First-principles data

formula & symmetry & system & theory & remark & result & experiment \\
\hline
monoclinic CoAs$_{2}$ & P2$_{1}$/c & (1 0 0) surface, As-terminated, with Co beneath, from the bulk band edges & r²SCAN & - & surface ionization energy 5.24 eV & - \\
NiFe2V3(PO4)6 & P1 & - & r²SCAN+U shifted to the HSE06 gap & - & refractive index at long wavelengths 1.98; electronic permittivity 3.91; refractive index at 589 nm 2.11; birefringence at long wavelengths 0.031; birefringence at 589 nm 0.063; onset of direct absorption at 1 per μm 1.36 eV & - \\
P-3m1 Co2AlSi2(01-11) on Fm-3m PbS(100) & - & - & r²SCAN+rVV10 & - & shortest distance across 2.23 Å; interface dipole 0.764 eV & - \\
monoclinic CuAuSe$_{4}$ & P2$_{1}$/m & - & r²SCAN + SOC & The undoped crystal's own electrons and holes change the coefficient by 10 μV/K or more up to 10¹⁹ per cm³ at 300 K, up to 10²⁰ at 600 K and up to 10²⁰ at 900 K, and the second set's often at heavier doping and lower temperature too. Those values, of which some even have their sign reversed, hang on the gap, and on giving electrons and holes the same relaxation time. r2SCAN usually makes a gap too narrow. HSE06 gives these bands a gap of 0.52 eV & undoped Seebeck coefficient (best conducting, 600 K) -181 μV/K; undoped Seebeck coefficient (best conducting, 900 K) -161 μV/K; undoped Seebeck coefficient (second, 300 K) 289 μV/K; undoped Seebeck coefficient (second, 600 K) 197 μV/K; undoped Seebeck coefficient (second, 900 K) 156 μV/K & - \\
In5C3N & P63mc & +1.5% biaxial strain in the (10-10) plane & PBEsol & - & volume 16.8 Å³ per atom & - \\
21R-SiC & R3m & Al on Si's site, site 3a at 0 0 0.24 & DD-RSH-CAM & further charges may be stable & transition level above valence band (0/-1) 0.67 eV; transition level below conduction band (0/-1) 2.29 eV & SiC (4H, P63mc): defect level above the valence band = 190 meV (for Al, acceptor, shallowest reported); SiC (phase not stated, 4-layer polytype): defect level above the valence band = 200 meV (for Al, acceptor, approximate, same for the 3C, 4H and 6H polytypes, Hall effect) \\
HgCdTe$_{2}$(100) [zincblende (110)] with a LuNbO$_{4}$(110) overlayer & - & - & r²SCAN+rVV10 with HSE06 band edges & - & valence offset (film less substrate) -2.35 eV; conduction offset (film less substrate) 2.42 eV & - \\
tetragonal SrLa$_{2}$Se$_{2}$F$_{4}$ & I4/mmm & - & PBEsol & without LO-TO splitting & highest zone-center phonon frequency 368 cm⁻¹ & - \\
rhombohedral Ac$_{2}$PbAt$_{2}$ & R-3m & - & HSE06 & - & calculated least direct gap 0.87 eV; calculated band gap with spin-orbit coupling 0.27 eV; calculated least direct gap with spin-orbit coupling 0.62 eV & - \\
cubic NiFe & Pm-3m & - & SevenNet-l3i5 (machine-learned potential) & - & formation energy -0.05 eV per atom & - \\
tetragonal SrHfRh & P4/nmm & - & r²SCAN & - & electrons per atom (filled shells, Hf 5d) 3.0; band centre from the Fermi level (filled shells, Hf 5d) -2.44 eV; electrons per atom (filled shells, Rh 4d) 8.5; band centre from the Fermi level (filled shells, Rh 4d) -2.93 eV & - \\
orthorhombic SrZnS$_{2}$ & Pnma & - & r²SCAN & - & field gradient Vzz (Sr) -3.73 ×10²¹ V/m²; field gradient's asymmetry (Sr) 0.92; quadrupole coupling size (Sr) 27.5 MHz; highest NQR line (Sr) 4.26 MHz; field gradient Vzz (Zn) -6.01 ×10²¹ V/m²; field gradient's asymmetry (Zn) 0.04 & - \\
orthorhombic perovskite YGaO$_{3}$ & - & T = 300 K & r²SCAN & - & median free path (heat carriers) 42 nm; median speed (heat carriers) 3.5 km/s; median lifetime (heat carriers) 9.7 ps & - \\
orthorhombic Zr$_{3}$NiO & Cmcm & (001) plane strained biaxially by -1% & r²SCAN & - & volume 15.8 Å³ per atom & - \\
LaAg2GeSi & I4mm & -1.2% biaxial strain in the (001) plane & r²SCAN-L & - & volume 20.2 Å³ per atom & - \\
rhombohedral Mg$_{2}$MnPuO$_{6}$ & R3 & - & r²SCAN+U & - & calculated least direct gap 1.43 eV; calculated band gap with spin-orbit coupling 1.23 eV & - \\
BaSrGa2Si2 & P-3m1 & - & r²SCAN & - & electron phonon coupling lambda 1.55; three lowest branches share of lambda 81 %; superconducting temperature 7.6 K; superconducting temperature anisotropic 7.7 K; superconducting temperature by McMillan's formula 7.3 K; superconducting temperature by Allen and Dynes formula 8.4 K & - \\
orthorhombic AuRhF$_{4}$ & Cmmm & - & HSE06+D3(BJ) & - & formation energy -1.13 eV per atom & - \\
orthorhombic PbTbCuSe$_{3}$ & Pnma & - & r²SCAN & - & elastic constant (C11) 98.6 GPa; elastic constant (C12) 23.7 GPa; elastic constant (C13) 34.5 GPa; elastic constant (C22) 110 GPa; elastic constant (C23) 36.5 GPa; elastic constant (C33) 73.3 GPa & - \\
monoclinic Mg$_{5}$In$_{5}$Sn$_{2}$ & C2/m & - & r²SCAN & - & elastic constant (C44) 15.6 GPa; elastic constant (C55) 12.0 GPa; elastic constant (C66) 11.0 GPa; elastic constant (C15) -2.0 GPa; elastic constant (C25) 1.3 GPa; elastic constant (C35) 0.5 GPa & - \\
hexagonal Ga$_{2}$S$_{3}$ & P6$_{1}$ & V$_{S}$ defect, at (0.0, 0.35, 0.87), Wyckoff 6a & r²SCAN with HSE06 band edges & further charges may be stable & transition level above valence band (+2/0) 0.92 eV; transition level below conduction band (+2/0) 2.00 eV & - \\
cubic VMnFeSi & F-43m & - & r²SCAN & - & elastic constant (C11) 518 GPa; elastic constant (C12) 159 GPa; elastic constant (C44) 170 GPa & - \\
MoNi$_{3}$ on top of 4H-SiC(000-1) & - & - & r²SCAN with HSE06 band edges & this method failed its lab check & electron barrier 1.41 eV; hole barrier 1.72 eV & - \\
monoclinic La$_{2}$IrO$_{6}$ & P2$_{1}$/c & - & Boltzmann equation in r²SCAN & - & share of the lattice thermal conductivity that is tunnelling between modes at 300 K by the Boltzmann equation in r2SCAN 7.21 %; mean width of the phonons, as a share of their frequency, at 300 K by the Boltzmann equation in r2SCAN 2.48 % & - \\